First-principles data

compound; symmetry; theory; result
Mn₂ZnN; R3m; DFT-r2SCAN; "distance to the convex hull 49 meV atom⁻¹; E_coh 3.54 eV atom⁻¹; D(E_F) 0.30 per eV per atom; γ_bare 2.88 mJ/(mol K²); density 6.53 g/cm3"
Mg₃Pd₂Sn; P4/mmm; DFT-r2SCAN; "distance to the convex hull 43 meV atom⁻¹; E_coh 3.28 eV atom⁻¹; D(E_F) 0.34 per eV per atom; γ_bare 4.80 mJ/(mol K²); density 6.13 g/cm3; ΔE_f with SOC -0.516 eV atom⁻¹"
Rh₂IrGe₄; C2/m; DFT-r2SCAN; "distance to the convex hull 53 meV atom⁻¹; E_coh 5.17 eV atom⁻¹; D(E_F) 0.34 per eV per atom; γ_bare 5.67 mJ/(mol K²); density 9.43 g/cm3; ΔE_f with SOC -0.374 eV atom⁻¹"
MgNi₃Rh₃P₄; P6̄m2; DFT-r2SCAN; "distance to the convex hull 34 meV atom⁻¹; E_coh 4.83 eV atom⁻¹; D(E_F) 0.39 per eV per atom; γ_bare 10.2 mJ/(mol K²); density 7.49 g/cm3"
CaRhZn₄; F4̄3m; DFT-r2SCAN; "distance to the convex hull 80 meV atom⁻¹; E_coh 2.56 eV atom⁻¹; D(E_F) 0.61 per eV per atom; γ_bare 8.70 mJ/(mol K²); density 7.20 g/cm3"
V₂Rh₃Cu; Cmmm; DFT-r2SCAN; "distance to the convex hull 40 meV atom⁻¹; E_coh 5.26 eV atom⁻¹; D(E_F) 0.61 per eV per atom; γ_bare 8.70 mJ/(mol K²); density 9.92 g/cm3"
Ag₄Au; C2/m; DFT-r2SCAN; "distance to the convex hull 8 meV atom⁻¹; E_coh 3.02 eV atom⁻¹; D(E_F) 0.25 per eV per atom; γ_bare 2.90 mJ/(mol K²); density 12.05 g/cm3; ΔE_f with SOC -0.039 eV atom⁻¹"
Sc₂WRuC₃; Cm; DFT-r2SCAN; "distance to the convex hull 18 meV atom⁻¹; E_coh 6.92 eV atom⁻¹; D(E_F) 0.35 per eV per atom; γ_bare 5.81 mJ/(mol K²); density 7.57 g/cm3; ΔE_f with SOC -0.466 eV atom⁻¹"
Mg₂Ag₇ZnSb₂; Cmmm; DFT-r2SCAN; "distance to the convex hull 103 meV atom⁻¹; E_coh 2.56 eV atom⁻¹; D(E_F) 0.31 per eV per atom; γ_bare 8.9 mJ/(mol K²); density 7.99 g/cm3; ΔE_f with SOC -0.055 eV atom⁻¹"
Co₂AuZn₃; Cmmm; DFT-r2SCAN; "distance to the convex hull 77 meV atom⁻¹; E_coh 2.93 eV atom⁻¹; D(E_F) 0.23 per eV per atom; γ_bare 3.30 mJ/(mol K²); density 10.57 g/cm3; ΔE_f with SOC -0.051 eV atom⁻¹"
NaTl₄Np₃O₁₂; Im3̄m; DFT-r2SCAN; "distance to the convex hull 16 meV atom⁻¹; E_coh 5.10 eV atom⁻¹; D(E_F) 0.72 per eV per atom; γ_bare 33.8 mJ/(mol K²); density 8.98 g/cm3; ΔE_f with SOC -2.275 eV atom⁻¹"
FePdIrO₆; P3̄1c; r²SCAN+U; "distance to the convex hull 84 meV atom⁻¹; D(E_F) 0.26 per eV per atom; γ_bare 5.58 mJ/(mol K²); density 7.96 g/cm3; ΔE_f with SOC -0.948 eV atom⁻¹"
Ag₃Sb₄Te₈; C2/m; r²SCAN+rVV10; "distance to the convex hull 45 meV atom⁻¹; E_coh 2.78 eV atom⁻¹; D(E_F) 0.45 per eV per atom; γ_bare 15.8 mJ/(mol K²); density 6.97 g/cm3; ΔE_f with SOC -0.062 eV atom⁻¹"
YAuSb; P6₃/mmc; DFT-r2SCAN; "distance to the convex hull 12 meV atom⁻¹; E_coh 4.35 eV atom⁻¹; D(E_F) 0.04 per eV per atom; γ_bare 0.27 mJ/(mol K²); density 9.17 g/cm3; ΔE_f with SOC -0.998 eV atom⁻¹"
Ca5Sn3; I4/mcm; DFT-r2SCAN; "distance to the convex hull 6 meV atom⁻¹; E_coh 3.28 eV atom⁻¹; D(E_F) 0.25 per eV per atom; γ_bare 4.72 mJ/(mol K²); density 3.61 g/cm3; ΔE_f with SOC -0.758 eV atom⁻¹"
VRuPt₃; C2/m; DFT-r2SCAN; "distance to the convex hull 95 meV atom⁻¹; E_coh 5.93 eV atom⁻¹; D(E_F) 0.81 per eV per atom; γ_bare 9.60 mJ/(mol K²); density 16.94 g/cm3; ΔE_f with SOC -0.320 eV atom⁻¹"